Computed values

r2SCAN+rVV10 predicts that La4GePTe2 (P2/m, #10) has a G of 36.7 GPa, an elastic modulus (E) of 92.3 GPa, a Poisson ratio (ν) of 0.26, a density of 6.03 g/cc, an incompressibility K of 63.7 GPa and a universal anisotropy factor AU of 1.4.